Nb3Mn8In (P3m1), W substituting for Nb (next to 1 In, 12 Mn and 3 Nb), 1 in 9 | r2SCAN (remark: doubtful: it includes the strain energy of another functional's geometry) | substitutional energy 0.6 eV
SrLuCuSe3 (Cmcm), S substituting for Se (5-fold site), 1 in 18 | r2SCAN | substitutional energy -0.3 eV
CaPbF6 (Fm-3m), V substituting for Pb, 1 in 4 | r2SCAN (remark: doubtful: the run may have ended in a false, metastable or unconverged electronic or spin state) | substitutional energy -4.6 eV
ordered MgSn0.5Si0.5P2 (I-4, #82), substitutional Ge impurity at the Sn site (Ge_Sn), 1 out of 8 | r2SCAN+D3(BJ) | substitutional energy 0.1 eV
ordered In0.125Ga0.625Al0.25N (P-4m2, #115), substitutional P impurity at the N site (P_N) (next to 1 Al and 3 Ga), 1 out of 16 | LDA (remark: doubtful: it includes the strain energy of another functional's geometry) | substitutional energy 2.5 eV
Hf2ZrTaS8 (P2/m, #10), substitutional Nb impurity at the Hf site (Nb_Hf) (site 1 of 2), 1 out of 4 | HSE06+D3(BJ) | substitutional energy 2.4 eV
Cu2ZrTe3 (C2/m, #12), substitutional Br impurity at the Te site (Br_Te) (next to 2 Cu and 2 Zr), 1 out of 12 | MACE-MPA-0 (machine-learned potential) | substitutional energy -0.3 eV
Sc5AsTe5 (C2/m, #12), substitutional Lu impurity at the Sc site (Lu_Sc) (site 3 of 3), 1 out of 20 | WC (remark: doubtful: it includes the strain energy of another functional's geometry) | substitutional energy 0.0 eV
SrMgS2O8 (R-3, #148), substitutional F impurity at the O site (F_O) (3-fold site), 1 out of 24 | r2SCAN | substitutional energy 1.2 eV
MgSn5Te6 (C2/m, #12), substitutional Bi impurity at the Sn site (Bi_Sn) (site 2 of 3), 1 out of 15 | SCAN+rVV10 (remark: doubtful: it includes the strain energy of another functional's geometry) | substitutional energy 0.6 eV
alpha-Zn3V2O8, substitutional Fe impurity at the Zn site (Fe_Zn) (site 1 of 2), 1 out of 6 | PBEsol | substitutional energy 1.1 eV
Nb2TiVO8 (Imm2, #44), substitutional S impurity at the O site (S_O) (site 1 of 4), 1 out of 24 | r2SCAN+rVV10 (remark: doubtful: it includes the strain energy of another functional's geometry) | substitutional energy 4.2 eV